First-principles data

1. monoclinic Hg$_{3}$PaSe$_{2}$Br$_{6}$ in C2/m: HSE magnitude of the largest Hg magnetic moment within atomic spheres 0.22 μ_B, magnitude of the largest Se magnetic moment within atomic spheres 0.14 μ_B
2. monoclinic KLiMoCl$_{6}$ in Cc: HSE magnitude of the largest Mo magnetic moment within atomic spheres 1.39 μ_B
3. ZnNiMnO(PO4)2 in Pnma: HSE magnitude of the largest Mn magnetic moment within atomic spheres 2.36 μ_B, magnitude of the largest Ni magnetic moment within atomic spheres 1.69 μ_B
4. beta-chromium phosphate: HSE magnitude of the largest Cr magnetic moment within atomic spheres 2.44 μ_B; vs measured: ordered moment 2.5 μB (β, CrVO4 type, for Cr, neutron diffraction)
5. CsF8K2U in No. 139: HSE magnitude of the largest U magnetic moment within atomic spheres 0.88 μ_B
6. monoclinic K$_{2}$CaCu$_{6}$O$_{2}$(AsO$_{4}$)$_{4}$ in C2: HSE magnitude of the largest Cu magnetic moment within atomic spheres 0.76 μ_B, magnitude of the largest O magnetic moment within atomic spheres 0.15 μ_B
7. hexagonal TiPtSi in P-62m: HSE magnitude of the largest Ti magnetic moment within atomic spheres 0.28 μ_B
8. monoclinic C$_{6}$H$_{10}$Cl$_{2}$CuN$_{14}$ in P2$_{1}$/c: HSE magnitude of the largest Cu magnetic moment within atomic spheres 0.70 μ_B
9. Cs3F9KZn2 in No. 164: HSE magnitude of the largest Zn magnetic moment within atomic spheres 0.12 μ_B, magnitude of the largest F magnetic moment within atomic spheres 0.11 μ_B
10. K5TeO6 in C2/m: HSE magnitude of the largest O magnetic moment within atomic spheres 0.26 μ_B
11. Sr3FeSn2O9 in P-3m1: HSE magnitude of the largest Fe magnetic moment within atomic spheres 3.61 μ_B
12. γ-manganese oxyhydroxide in P2$_{1}$/c: HSE magnitude of the largest Mn magnetic moment within atomic spheres 3.32 μ_B
13. ScUF6 in Fm-3m: HSE magnitude of the largest U magnetic moment within atomic spheres 2.50 μ_B
14. perovskite manganese metastannate in Pnma: HSE magnitude of the largest Mn magnetic moment within atomic spheres 4.21 μ_B
15. orthorhombic Cr$_{2}$TiO$_{5}$ in Cmcm: HSE magnitude of the largest Cr magnetic moment within atomic spheres 2.43 μ_B
16. CoCrSbO6 in P42nm: HSE magnitude of the largest Cr magnetic moment within atomic spheres 1.73 μ_B
17. monoclinic iron orthotitanate in P2$_{1}$: HSE magnitude of the largest Fe magnetic moment within atomic spheres 3.39 μ_B; vs measured: Fe2TiO4 (phase not stated): ordered moment 4.2 μB (for Fe, 4.2 K)
18. monoclinic Ca$_{3}$ZnCoO$_{6}$ in C2/c: HSE magnitude of the largest Co magnetic moment within atomic spheres 0.99 μ_B
19. monoclinic Li$_{3}$Mn$_{2}$Cl$_{8}$ in C2/m: HSE magnitude of the largest Mn magnetic moment within atomic spheres 4.15 μ_B
20. cubic Tl$_{2}$CdNiF$_{6}$ in Fm-3m: HSE magnitude of the largest Ni magnetic moment within atomic spheres 1.76 μ_B
21. orthorhombic CuFeO(PO$_{4}$) in Pnma: HSE magnitude of the largest Fe magnetic moment within atomic spheres 4.00 μ_B, magnitude of the largest Cu magnetic moment within atomic spheres 0.76 μ_B, magnitude of the largest O magnetic moment within atomic spheres 0.23 μ_B
22. Cu2CoSiO5 in C2/m: HSE magnitude of the largest Co magnetic moment within atomic spheres 2.62 μ_B, magnitude of the largest Cu magnetic moment within atomic spheres 0.74 μ_B, magnitude of the largest O magnetic moment within atomic spheres 0.13 μ_B
23. orthorhombic Sr$_{4}$MnPdO$_{8}$ in Cmmm: HSE magnitude of the largest Mn magnetic moment within atomic spheres 2.58 μ_B
24. BaCl6KU in No. 163: HSE magnitude of the largest U magnetic moment within atomic spheres 2.72 μ_B